crystal; space group; case; method; cutoff frequency for 50% of the phonon heat transport in 100 nm grains [cm-1]; cutoff frequency for 90% of the phonon heat transport in 100 nm grains [cm-1]
Rb3InS3; C2/m; at 300 K; r2SCAN+rVV10; 27; 94
LiOsF6; R-3; at 300 K; DFT (r2SCAN); 44; 230